Simulation summary

rhombohedral NiSrF6 [R-3m] by r2SCAN+rVV10 => cell volume (hexagonal axes, Z = 3) 283.9 Å³, volume per atom 11.83 Å³
tetragonal NbZr4N4 [I4/m] by DFT-PBEsol => cell volume V (18 atoms) 229.1 Å³
orthorhombic CaO2 (calcium peroxide) [Cmcm] by DFT-PBEsol => unit cell volume 166.2 Å³, number of atoms in the cell 12
Rb2SrZn2S4 [C2/m] by MACE-MPA-0 (machine-learned potential) => unit cell volume (Z = 2) 495.4 Å³
rock-salt SnTe [Fm-3m] by DFT-r2SCAN => conventional cell volume 257.0 Å³, number of formula units Z 4
monoclinic BiBaTeS2 [P21] by r2SCAN+rVV10 => volume of the unit cell 599.4 Å³, number of atoms in the cell 20
hexagonal Al2GaB3N6 [P-6m2] by r2SCAN+D3(BJ) => unit cell volume (Z = 1) 149.7 Å³
tetragonal TiAl2BaO6 [P4/mmm] by DFT-r2SCAN => unit cell volume (10 atoms) 102.7 Å³, volume per atom 10.27 Å³
W4Ag [I4/mmm] by MACE-MPA-0 (machine-learned potential) => unit cell volume (Z = 2) 163.6 Å³
monoclinic Zn8S6TeSe [Pm] by DFT-r2SCAN => volume of the conventional unit cell 334.9 Å³, number of atoms in the cell 16, volume per atom 20.93 Å³
triclinic Ga5InN4As2 [P1] by DFT-HSE06 => unit cell volume 182.1 Å³, number of atoms in the cell 12
ScRh3B [Pmm2] by DFT-PBEsol => cell volume V (80 atoms) 1084 Å³